DFT results

Formula	Symmetry	Case	Functional	Remark	Longitudinal speed of sound in a polycrystal [km/s]	Transverse speed of sound in a polycrystal [km/s]	Elastic Debye temperature [K]
NbNi7	Fm-3m	-	r²SCAN	doubtful	6.005	3.056	454.0
FeMnPd2	I4/mmm	using the TiFePd2 cell parameters	PBEsol	-	4.966	2.509	348.6
O16TaV3Zn6	Cm	-	PBEsol	-	5.712	2.829	421.4
CdRhRuSn	F-43m	-	PET-OMat-S (machine-learned potential)	-	4.756	2.473	321.9